First-principles data

Formula  Space group  Theory  Remark  Result
SrCu2Ag3  P6/mmm  r2SCAN  metallic, and in good metals electrons carry most of the heat  ratio of bulk modulus to shear modulus 2.70; compressional wave velocity 3.91 km s⁻¹; shear wave velocity 1.95 km s⁻¹; average sound velocity 2.18 km s⁻¹; θD 242 K; minimum phonon thermal conductivity 0.60 W/(m K)
Rb2ThAu2S4  C2/m  PBEsol  doubtful: this method may have relaxed the cell to another structure than the given one  frequency of the lowest Γ-point optical mode (negative values denote imaginary frequencies) 19.60 cm-1; ε∞ (isotropic average) 6.707